Simulation summary

BiFrTe2 (space group No. 166) was studied in r²SCAN+rVV10 shifted to the HSE06 gap, where its computed absorption edge offset above E_g equals 0.30 eV, its optical absorption edge at 10 μm⁻¹ (direct transitions only) equals 2.08 eV, its optical absorption coefficient for vertical transitions at a wavelength of 589 nm equals 12 per μm and its maximum theoretical PV efficiency for a 0.5-micrometer-thick absorber (direct absorption only) equals 21.1 %.
Within r²SCAN+rVV10 shifted to the HSE06 gap, Br8InLi2Pa (space group No. 10) is found to have a computed absorption edge offset above E_g of 0.31 eV, an optical absorption edge at 10 μm⁻¹ (direct transitions only) of 3.59 eV, an optical absorption coefficient for vertical transitions at a wavelength of 589 nm of 9.0 per μm and a maximum theoretical PV efficiency for a 0.5-micrometer-thick absorber (direct absorption only) of 22.1 %.
Ca2IrO6Sn (space group No. 14) was studied in r²SCAN shifted to the HSE06 gap, where its computed absorption edge offset above E_g equals 0.05 eV, its optical absorption edge at 10 μm⁻¹ (direct transitions only) equals 1.77 eV and its maximum theoretical PV efficiency for a 0.5-micrometer-thick absorber (direct absorption only) equals 23.3 %.
Br2Cl6In3U (space group No. 12) was studied in r²SCAN+U shifted to the HSE06 gap, where its computed absorption edge offset above E_g equals 0.06 eV, its optical absorption edge at 10 μm⁻¹ (direct transitions only) equals 2.75 eV, its optical absorption coefficient for vertical transitions at a wavelength of 589 nm equals 0.15 per μm and its maximum theoretical PV efficiency for a 0.5-micrometer-thick absorber (direct absorption only) equals 18.6 %.
Within r²SCAN+rVV10 shifted to the HSE06 gap, BiIn2Te4 (space group No. 126) is found to have a computed absorption edge offset above E_g of 0.25 eV, an optical absorption edge at 10 μm⁻¹ (direct transitions only) of 2.33 eV, an optical absorption coefficient for vertical transitions at a wavelength of 589 nm of 3.2 per μm and a maximum theoretical PV efficiency for a 0.5-micrometer-thick absorber (direct absorption only) of 23.0 %.
Within r²SCAN+rVV10 shifted to the HSE06 gap, CmBr4 (space group No. 2) is found to have a computed absorption edge offset above E_g of 0.02 eV, an optical absorption edge at 10 μm⁻¹ (direct transitions only) of 3.27 eV, an optical absorption coefficient for vertical transitions at a wavelength of 589 nm of 0.00 per μm and a maximum theoretical PV efficiency for a 0.5-micrometer-thick absorber (direct absorption only) of 2.9 %.
Ag3AsSe4 (space group No. 31) was studied in r²SCAN+rVV10 shifted to the HSE06 gap, where its computed absorption edge offset above E_g equals 0.12 eV, its optical absorption edge at 10 μm⁻¹ (direct transitions only) equals 1.89 eV, its optical absorption coefficient for vertical transitions at a wavelength of 589 nm equals 21 per μm and its maximum theoretical PV efficiency for a 0.5-micrometer-thick absorber (direct absorption only) equals 26.5 %.
Within r²SCAN+rVV10 shifted to the HSE06 gap, BaGdCuTe3 (space group Cmcm) is found to have a computed absorption edge offset above E_g of 0.54 eV, an optical absorption edge at 10 μm⁻¹ (direct transitions only) of 2.62 eV, an optical absorption coefficient for vertical transitions at a wavelength of 589 nm of 2.6 per μm and a maximum theoretical PV efficiency for a 0.5-micrometer-thick absorber (direct absorption only) of 18.0 %.
Within r²SCAN+rVV10 shifted to the HSE06 gap, CdPRb (space group No. 187) is found to have a computed absorption edge offset above E_g of 0.12 eV, an optical absorption edge at 10 μm⁻¹ (direct transitions only) of 1.85 eV, an optical absorption coefficient for vertical transitions at a wavelength of 589 nm of 12 per μm and a maximum theoretical PV efficiency for a 0.5-micrometer-thick absorber (direct absorption only) of 26.1 %.
Tl4RhSbCl12 (space group P4/mmm) was studied in r²SCAN+rVV10 shifted to the HSE06 gap, where its computed absorption edge offset above E_g equals 0.40 eV, its optical absorption edge at 10 μm⁻¹ (direct transitions only) equals 2.06 eV and its maximum theoretical PV efficiency for a 0.5-micrometer-thick absorber (direct absorption only) equals 14.3 %.
Within r²SCAN shifted to the HSE06 gap, Ag3I6MnO18 (space group No. 2) is found to have a computed absorption edge offset above E_g of 0.15 eV, an optical absorption edge at 10 μm⁻¹ (direct transitions only) of 4.38 eV, an optical absorption coefficient for vertical transitions at a wavelength of 589 nm of 0.00 per μm and a maximum theoretical PV efficiency for a 0.5-micrometer-thick absorber (direct absorption only) of 10.1 %.
Within r²SCAN+rVV10 shifted to the HSE06 gap, CdS (space group P63mc) is found to have a computed absorption edge offset above E_g of 0.02 eV, an optical absorption edge at 10 μm⁻¹ (direct transitions only) of 3.42 eV, an optical absorption coefficient for vertical transitions at a wavelength of 589 nm of 0.00 per μm and a maximum theoretical PV efficiency for a 0.5-micrometer-thick absorber (direct absorption only) of 18.4 %.